DFT results

r2SCAN+rVV10 predicts that a configurationally random alloy of PbₓGe₁₋ₓTe (x = 0.629) (#225) (remark: The cell didn't keep the structure that is given, since the atoms of one kind of site moved 0.13 Å together, so its values are those of a distorted form) has a mean Pb–Te bond distance in the given structure of 3.24 Å and a mean Ge–Te bond distance in the given structure of 3.10 Å.